Within DFT (r2SCAN), Zn₂SnGeP₄ (I4̄, No. 82) (at T = 300 K) is found to have an a-axis lattice thermal conductivity of a single 100 nm grain of 9.3 W m⁻¹ K⁻¹, an intragranular κ_lat along the b axis (grain size 100 nm) of 9.3 W m⁻¹ K⁻¹ and a phonon thermal conductivity in the c direction inside one 100 nm grain of 8.3 W m⁻¹ K⁻¹. Within DFT (r2SCAN), La₃RuRh (P2₁/c, No. 14) is found to have a cell volume per atom of 27.5 Å³/atom. inverse spinel Mg2TiO4 (Imma) was studied in r²SCAN + SOC, where its spin-splitting energy ΔE (VB) equals 0.00 meV, its α (VB spin splitting) equals 0.00 eV Å, its energy separation of the spin-split conduction bands equals 0.00 meV and its spin-splitting coefficient αCB equals 0.00 eV Å. CaBiSbTiO6 (R3) was studied in PBEsol+U, where its directional harmonic mean hole mass ⟨1/mh*⟩⁻¹ equals 3.020 m_0. Sc₃AlN₄ (R3̄m, No. 166) was studied in PET-MAD-S 1.6 (machine-learned potential), where its cell volume per atom equals 10.5 Å³/atom. Within DFT (r2SCAN), Y₃AgIn₅ (P6̄2m, No. 189) is found to have a second-order elastic constant C11 of 97.5 GPa, a second-order elastic constant C12 of 58.9 GPa, a second-order elastic constant C13 of 47.4 GPa, a second-order elastic constant C33 of 113 GPa and a second-order elastic constant C44 of 51.2 GPa. zinc-blende InAs (F-43m) was studied in r²SCAN + SOC (remark: The undoped crystal's own electrons and holes change the coefficient by 10 μV/K or more up to 10¹⁹ per cm³ at 300 K, up to 10¹⁹ at 600 K and up to 10²⁰ at 900 K, and the second set's often at heavier doping and lower temperature too. Those values, of which some even have their sign reversed, hang on the gap, and on giving electrons and holes the same relaxation time. r2SCAN usually makes a gap too narrow. HSE06 gives these bands a gap of 0.32 eV), where its intrinsic electrical conductivity divided by the relaxation time at room temperature equals 0.24 ×10¹⁸ per Ω m s, its intrinsic electrical conductivity divided by the relaxation time at 600 K equals 0.79 ×10¹⁸ per Ω m s and its intrinsic electrical conductivity divided by the relaxation time at 900 K equals 1.6 ×10¹⁸ per Ω m s. Ca₂(Se₂O₅)(SeO₃) (P1̄, No. 2) was studied in DFT (r2SCAN), where its second-order elastic constant C11 equals 90.3 GPa, its second-order elastic constant C12 equals 22.4 GPa, its second-order elastic constant C13 equals 34.6 GPa, its second-order elastic constant C22 equals 52.4 GPa, its second-order elastic constant C23 equals 21.3 GPa and its second-order elastic constant C33 equals 90.7 GPa.